Computed values

## Ba1 Li2 Si1 [Pmmn, orthorhombic]
r²SCAN results
states at the Fermi level: 0.079 per eV per atom

## Mn1 S4 Se2 Ta2 [P3m1, trigonal], Zr-for-Ta substitution (site 1 of 2), site fraction 1/8
SevenNet-0 (machine-learned potential) results
remark: not the ground state; doubtful: it includes the strain energy of another functional's geometry
substitution energy: -0.7 eV

## C₂₀H₂₆N₄O₆S₂ [P1̄, triclinic]
r²SCAN+rVV10 results
mean Bader charge (C): 0.21 e
mean Bader charge (H): 0.16 e
mean Bader charge (O): -1.27 e
mean Bader charge (N): -0.82 e
mean Bader charge (S): 1.28 e

## Ga4 Hf3 Zn2 [C2/m, monoclinic]
r²SCAN results
electrons per atom (filled shells, Ga 4p): 2.6
band centre from the Fermi level (filled shells, Ga 4p): -3.86 eV